Calculated properties

When Ti4C3 (space group R3m, no. 160) (using the Mo4C3 cell parameters) is calculated with DFT-PBEsol (remark: doubtful), the intrinsic resistivity at 300 K is 75.8 μΩ-cm.
We ran DFT-PBEsol on Zr2Mo3Al (space group R-3m) (on the lattice of Zr2V3Al) and found that its intrinsic resistivity at 300 K is 16.1 μΩ-cm.
In experiments on Cu (Fm-3m), the resistivity is 1.72 μΩ cm (fcc, 293 K). When Cu is calculated with DFT (r2SCAN), the intrinsic resistivity at 300 K is 1.7 μΩ-cm.
We ran DFT-PBEsol on La2PtAuZn4 (space group Amm2, no. 38) and found that its intrinsic resistivity at 300 K is 42.7 μΩ-cm.
We ran PBEsol + spin-orbit coupling on ScAu2 (space group I4/mmm) and found that its intrinsic resistivity at 300 K is 11.0 μΩ-cm.
We ran DFT (r2SCAN) on BaGa4Si3 (space group P4/mmm, no. 123) and found that its intrinsic resistivity at 300 K is 14.3 μΩ-cm.
We ran DFT (r2SCAN) on HfZrC2 (space group P4/mmm, no. 123) and found that its intrinsic resistivity at 300 K is 16.0 μΩ-cm.
When Ru2PtCuAl2 (space group C2, no. 5) is calculated with DFT-PBEsol, the intrinsic resistivity at 300 K is 30.1 μΩ-cm.